Crystal & Space group & Theory & Bulk-to-shear modulus ratio & Longitudinal acoustic velocity [km/s] & Transverse speed of sound [km/s] & Average speed of sound [km/s] & Debye temperature θD [K] & κph,min [W/m·K] \\
\hline
monoclinic Ba2Bi2O2Se3 & No. 12 & r2SCAN+rVV10 & 1.75 & 3.37 & 1.92 & 2.13 & 214 & 0.45 \\